Sc2Rh3In [P-3m1, #164] / DFT (r2SCAN) / shear modulus μ: 73.2 GPa / tensile modulus: 190 GPa / Poisson ratio (ν): 0.30 / density: 8.67 g/cm³ / bulk modulus of elasticity: 160 GPa / universal elastic anisotropy (A_U): 0.00
La3Al4Ge2 [C2/m, #12] / DFT (r2SCAN) / shear modulus μ: 55.1 GPa / tensile modulus: 132 GPa / Poisson ratio (ν): 0.20 / density: 5.09 g/cm³ / bulk modulus of elasticity: 70.0 GPa / universal elastic anisotropy (A_U): 0.27
vanadium ditelluride [C2/m, #12] / r²SCAN+rVV10 / shear modulus μ: 19.2 GPa / tensile modulus: 48.9 GPa / Poisson ratio (ν): 0.28 / density: 6.55 g/cm³ / bulk modulus of elasticity: 32.1 GPa / universal elastic anisotropy (A_U): 1.5
rutile-type ruthenium dioxide / DFT (r2SCAN) / shear modulus μ: 109 GPa / tensile modulus: 288 GPa / Poisson ratio (ν): 0.32 / density: 7.03 g/cm³ / bulk modulus of elasticity: 260 GPa / universal elastic anisotropy (A_U): 2.8 [experimental value: density 6.97 g/cm³ (rutile), bulk modulus 270 GPa]
LaCoPO [P4/nmm] / DFT (r2SCAN) / shear modulus μ: 57.9 GPa / tensile modulus: 147 GPa / Poisson ratio (ν): 0.27 / density: 6.22 g/cm³ / bulk modulus of elasticity: 107 GPa / universal elastic anisotropy (A_U): 0.41
Ti8O5N3F8 [P4/mmm, #123] / DFT (PBEsol) / shear modulus μ: 117 GPa / tensile modulus: 296 GPa
Cr3MnAl2 [P4mm, #99] / DFT (r2SCAN) / shear modulus μ: 84 GPa
Sr3Ca12Y [P4/mmm, #123] / DFT (r2SCAN) / shear modulus μ: 8.1 GPa / tensile modulus: 21.0 GPa / Poisson ratio (ν): 0.30 / density: 1.93 g/cm³ / bulk modulus of elasticity: 17.3 GPa / universal elastic anisotropy (A_U): 2.9